Simulation summary

formula	space group	case	theory	result
delta′-Ti2N	-	(001) biaxial strain, ε = +2%	PBEsol+DMFT	linear specific heat coefficient γ 4.380 mJ/(mol K²)
hexagonal Hf3NiBe2Al3	P-62m	-	r2SCAN meta-GGA	hull distance 0.0 meV atom⁻¹; E_coh 5.22 eV/atom; total DOS at the Fermi energy 0.30 per eV per atom; bare electronic specific heat coefficient γ 6.48 mJ/(mol K²); mass per unit volume 8.47 g/cc; formation enthalpy with spin-orbit coupling -0.545 eV/atom